DFT results

NiCeGe3 (Fmm2) by r2SCAN (remark: another spin order may be lower) => total spin moment per formula unit 0.98 μB
CuFeF5 (P-1) by PBE => total magnetic moment 0.00 μB per formula unit
C5H9Cl5MoNO2 (P21) by r²SCAN+rVV10 => magnetic moment 1.00 μB per formula unit
antifluorite Rb2S (Fm-3m) by r2SCAN => magnetic moment 0.00 μB per formula unit
NiMn2As2 (P-4m2) by r2SCAN => total magnetic moment per formula unit 0.00 μB
BaRh3As2 (C2/m) by r2SCAN => total magnetic moment 0.00 μB/formula unit
NbTe2 (P63mc) by vdW-DF3-opt2 => total spin moment per formula unit 0.00 μB
CsCl-type AuMg by r2SCAN => net magnetic moment 0.00 μB per formula unit
Ag3S2O7 (P-1) by r2SCAN => magnetic moment 0.00 μB per formula unit
CoFe4Mn3 (C2/m) by RPBE (remark: doubtful; another spin order may be lower) => magnetic moment 13.59 μB/formula unit
Ga4GeTe4 (Cc) by r²SCANh => total magnetic moment 0.00 μB/formula unit
AlCdAsSe (Pmn21) by r2SCAN => magnetic moment 0.00 μB/formula unit
GaScYSbO7 (Ima2) by r2SCAN => total spin moment 0.00 μB per formula unit
V2CaSrO6 (Cmcm) by PBE+U => total spin moment per formula unit 0.00 μB
Li2RuBr6 (P-31m) by SCAN+rVV10 (remark: other calculations of this phase find no net moment) => magnetic moment per formula unit 2.00 μB
NiPdFeCo (P2/m) by PBEsol (remark: another spin order may be lower) => net moment per formula unit 5.57 μB